First-principles data

Formula	Method	Root-mean-square displacement of O along one axis at 298 K by HSE06 [Å]	Mean frequency of O's phonons by HSE06 [cm⁻¹]
calcium ferrite-type SrSc₂O₄	harmonic phonons in HSE06 (as a correction to r²SCAN's)	0.072	404